DFT results

[r2SCAN] YMn2Al3 in Cmmm: volume of the conventional unit cell (Z = 2) = 213.4 Å³, volume per atom = 17.78 Å³